crystal; symmetry; case; method; result
KTlO2; R-3m; -; r²SCAN; "energy above the hull (EAH) 0.0 meV atom⁻¹; cohesive energy 3.34 eV per atom; calculated density 7.28 g/cc; formation enthalpy with spin-orbit coupling -1.158 eV per atom"
ZnGaON; Pca21; at 600 K; r²SCAN; "median MFP of heat-carrying phonons 120 nm; median phonon group velocity (heat-carrying modes) 3.2 km s⁻¹; median heat-carrier lifetime 30 ps"
CaIrZn3; P4/nmm; -; r²SCAN; "unscreened Drude plasma frequency ħω_p 4.02 eV; ħω of the lowest plasmon 12.63 eV; −ε′/ε″ (633 nm) 0.22; percentage of solar radiation absorbed by an opaque slab 45 %; visible light transmission (VLT) through a 10 nm film 22 %; energy width ΔE of the hyperbolic window 0.00 eV"
GaBPAs; R3m; (0001) biaxial strain, ε = +1.2%; GW (G0W0@r²SCAN); theoretical minimum direct band gap 1.919 eV